Calculated properties

r²SCAN run on Ca2Pt7AlSi3 (I-4m2) finished: DOS at the Fermi level = 0.22 per eV per atom
r²SCAN run on tetragonal Ti₄WPd₃ (P4/mmm, tetragonal) finished: DOS at the Fermi level = 0.83 per eV per atom
r²SCAN run on tetragonal SrNb₄O₆ (P4/mmm, tetragonal) finished: DOS at the Fermi level = 0.21 per eV per atom
r²SCAN run on rhombohedral Mo₆Cr₇ (R-3m, rhombohedral) finished: DOS at the Fermi level = 1.05 per eV per atom
r²SCAN run on tetragonal Ca₈PdPt₅ (I-4, tetragonal) finished: DOS at the Fermi level = 0.33 per eV per atom
r²SCAN+rVV10 run on rhombohedral Y₈GeTe₃S₃ (R-3m, rhombohedral) finished: DOS at the Fermi level = 0.40 per eV per atom
r²SCAN run on tetragonal Fe₄CoSiB₂ (I4/mcm, tetragonal) finished: DOS at the Fermi level = 0.73 per eV per atom
r²SCAN run on TmNiSi2 (Cmcm) finished: DOS at the Fermi level = 0.32 per eV per atom
r²SCAN run on tetragonal BaIn₇ (P4/mmm, tetragonal) finished: DOS at the Fermi level = 0.31 per eV per atom
r²SCAN run on tetragonal MgNi₂In (P4/mmm, tetragonal) finished: DOS at the Fermi level = 0.58 per eV per atom
r²SCAN run on ZrTaMnFe (F-43m) finished: DOS at the Fermi level = 0.35 per eV per atom
r²SCAN run on tetragonal Y₂AgAu₃Al₄ (P-4m2, tetragonal) finished: DOS at the Fermi level = 0.41 per eV per atom